| Compound | Functional | Remark | Cahill-Pohl minimum thermal conductivity at 300 K [W/(m K)] | Cahill-Pohl minimum thermal conductivity at high temperature [W/(m K)] | Longitudinal speed of sound [km/s] | Transverse speed of sound [km/s] |
|---|---|---|---|---|---|---|
| amorphous Si77Y18B5 oxide | r²SCAN+rVV10 | a learned potential made the glass | 0.96 | 1.1 | 5.17 | 3.02 |
| non-crystalline In₀.₄₉Ga₀.₃₂Mg₀.₁₂Zn₀.₀₇O₁.₄₀₅ | r²SCAN+rVV10 | a learned potential made the glass | 0.96 | 1.1 | 5.10 | 2.65 |
| non-crystalline Ga₀.₂Ge₀.₂₅As₀.₀₆Se₀.₄₉ | r²SCAN+rVV10 | a learned potential made the glass; its conductivities tend to be high | 0.39 | 0.41 | 3.03 | 1.69 |
| non-crystalline Al₀.₇₅Zr₀.₂Ti₀.₀₅O₁.₆₂₅ | r²SCAN+rVV10 | a learned potential made the glass | 1.3 | 1.7 | 7.28 | 3.95 |
| non-crystalline Si–C–H (36 at.% Si, 52 at.% C and 12 at.% H, ρ = 2.365 g/cm³) | r²SCAN+rVV10 | a learned potential made the glass | 1.6 | 2.4 | 9.61 | 6.02 |
| non-crystalline Al₀.₅₄La₀.₃₁Si₀.₁₅O₁.₅₇₅ | r²SCAN+rVV10 | a learned potential made the glass | 1.0 | 1.1 | 5.57 | 2.98 |
| amorphous Si63Ge27Na10 oxide | r²SCAN+rVV10 | a learned potential made the glass | 0.94 | 1.0 | 5.10 | 3.08 |